## Sr2Co4GaSi3 (space group P4mm)
r²SCAN results
3d-projected electron count per Co site in the occupied bands: 8.1
centroid of the occupied Co 3d PDOS (E_F = 0): -1.83 eV
4s-projected electron count per Ga site in the occupied bands: 1.4
centroid of the occupied Ga 4s PDOS (E_F = 0): -6.43 eV
4p-projected electron count per Ga site in the occupied bands: 2.5
centroid of the occupied Ga 4p PDOS (E_F = 0): -2.37 eV

## TaS2, 2D form, -1.2% in-plane uniaxial strain perpendicular to the shortest lattice vector
GGA-PBEsol results
DOS within ~0.2 eV of E_F: 0.750 states/eV per atom
strain-induced change in total energy: 1.542 meV per atom
uniaxial membrane stress (negative in compression): -1.278 N/m

## In3Se4S (space group P3m1)
r2SCAN+rVV10 results
crystal density: 5.56 g/cm3
signed distance to the hull of all other phases (positive above): 103 meV per atom
cohesive energy per atom: 3.28 eV atom⁻¹
Fermi-level density of states: 0.44 per eV per atom

## Sr3S2Te (space group P-3m1)
r²SCAN results
hole effective mass (harmonic mean over directions): 0.561 m_e

## ScCrIr4Ga2 (space group P4/mmm)
r²SCAN results
E_form: -0.63 eV atom⁻¹

## Ce2ZrS5 (space group Pnma)
r2SCAN shifted to the HSE06 gap results
refractive index in the long-wavelength limit: 2.72
high-frequency dielectric constant: 7.38
real part of the complex refractive index at 589 nm: 2.95
long-wavelength birefringence: 0.131
birefringence (λ = 589 nm): 0.076
direct-transition absorption onset at α = 1 × 10⁴ cm⁻¹: 1.73 eV

## NaSr2InCl6 (space group R3)
HSE results
theoretical VBM–CBM gap: 4.40 eV

## RhPd2Al3 (space group P-3m1)
r²SCAN results
imaginary part of the interband dielectric function at 0.5 eV: 48
imaginary part of the interband dielectric function at 0.75 eV: 18
imaginary part of the interband dielectric function at 1 eV: 8.8
imaginary part of the interband dielectric function at 1.25 eV: 4.5
imaginary part of the interband dielectric function at 1.5 eV: 3.8
imaginary part of the interband dielectric function at 2 eV: 5.1

## (1 0 0) Tl6SCl4 surface (space group P4/mnc), outermost layer Tl (out of TlCl2), subsurface 2 Cl (out of TlCl2) and Tl
r2SCAN+rVV10 results
outward relaxation of surface Tl atoms relative to the slab center: -0.21 Å

## CsBeBr3 (space group R3m)
r2SCAN+rVV10 results
theoretical VBM–CBM gap: 4.68 eV

## Mn2FeAl (space group Imm2), (011) surface, ending in half a plane of Mn over Mn and Fe
r²SCAN results
workfunction: 3.81 eV

## AgV2AsO8 (space group P-3m1)
r²SCAN results
theoretical VBM–CBM gap: 2.16 eV

## CsTbCdTe3 (space group Cmcm)
r2SCAN and r2SCAN+rVV10 results
static ε_r: 11.8

## ScHfGa2 (space group Amm2)
r²SCAN results
remark: metallic, and in good metals electrons carry most of the heat
ratio of bulk modulus to shear modulus: 1.62
longitudinal sound velocity: 4.97 km s⁻¹
sound velocity v_T (shear mode): 2.89 km s⁻¹
average elastic wave velocity v_m: 3.21 km s⁻¹
θ_Debye: 357 K
glass limit of κ_lat: 0.84 W/(m·K)

## Er3Ru2Ge3 (space group Cmcm)
r²SCAN results
5d-projected electron count per Er site in the occupied bands: 2.0
centroid of the occupied Er 5d PDOS (E_F = 0): -2.37 eV
4d-projected electron count per Ru site in the occupied bands: 7.5
centroid of the occupied Ru 4d PDOS (E_F = 0): -2.22 eV
4s-projected electron count per Ge site in the occupied bands: 1.3
centroid of the occupied Ge 4s PDOS (E_F = 0): -9.02 eV

## a-Co0.59Zr0.2Fe0.15B0.06
r²SCAN results
remark: a learned potential made the glass
mass per unit volume: 7.938 g/cm3
average coordination number Z: 12.1
mean bond length: 2.627 Å
E_form: -0.0410 eV atom⁻¹